SevenNet-l3i5 (machine-learned potential) predicts that tetragonal lutetium platinum oxide (Lu2PtO2) in I4/mmm, no. 139 has a volume of the conventional unit cell of 162.5 Å³ and a number of formula units Z of 2.